First-principles data

crystal  symmetry  functional  result
Ba2Mg5In3  P-4m2  r²SCAN  nearest neighbours (Mg–In) 2.92 Å; nearest neighbours (In–In) 2.98 Å; nearest neighbours (Mg–Mg) 3.07 Å; nearest neighbours (Ba–In) 3.66 Å
Fe2 Si2 Sr1  #139  r²SCAN  nearest neighbours (Fe–Si) 2.32 Å; nearest neighbours (Sr–Si) 3.31 Å
Ca1 Ge3 S4  #63  r²SCAN  nearest neighbours (Ge–S) 2.44 Å; nearest neighbours (Ca–S) 2.83 Å
ScZrAs2  P4/mmm  r²SCAN  nearest neighbours (Sc–As) 2.73 Å; nearest neighbours (Zr–As) 2.73 Å
Rb1 Rh3 S5  #12  r²SCAN  nearest neighbours (Rh–S) 2.33 Å; nearest neighbours (Rb–S) 3.25 Å
Au6 Cu2 Pd1  #12  r²SCAN  nearest neighbours (Cu–Au) 2.66 Å; nearest neighbours (Cu–Cu) 2.66 Å; nearest neighbours (Pd–Au) 2.85 Å
Co8 In1 Zr3  #156  r²SCAN  nearest neighbours (Co–Co) 2.41 Å; nearest neighbours (Zr–Co) 2.81 Å; nearest neighbours (Co–In) 2.86 Å
Ta3Pt  Pm-3n  r²SCAN  nearest neighbours (Ta–Ta) 2.58 Å; nearest neighbours (Ta–Pt) 2.89 Å
Mn1 Si2 Zr3  #62  r²SCAN  nearest neighbours (Mn–Si) 2.45 Å; nearest neighbours (Zr–Mn) 2.74 Å; nearest neighbours (Zr–Si) 2.78 Å
Cu1 Mg2 Pd9  #123  r²SCAN  nearest neighbours (Pd–Cu) 2.71 Å; nearest neighbours (Pd–Pd) 2.71 Å; nearest neighbours (Mg–Pd) 2.76 Å
Cs3 Li1 O16 Ti7  #1  r²SCAN  nearest neighbours (Ti–O) 1.71 Å; nearest neighbours (Li–O) 2.05 Å; nearest neighbours (Cs–O) 2.87 Å
Cu4 Mg2 O21 V6  #1  r²SCAN  nearest neighbours (V–O) 1.64 Å; nearest neighbours (Cu–O) 1.89 Å; nearest neighbours (Mg–O) 1.99 Å